First-principles data

Crystal; Symmetry; Theory; Lowest optical phonon at the zone centre (negative if imaginary) [cm⁻¹]
RbNaMgO2; C2/c; MACE-MPA-0 (machine-learned potential); 63.82
chalcopyrite BeGeP2; -; PBEsol; 131.8